Computed values

Calculations on FeCoNi2 in P4/mmm (-1% biaxial strain in the (001) plane) with r2SCAN yield an εzz (z normal to the (001) plane) of 0.969 %.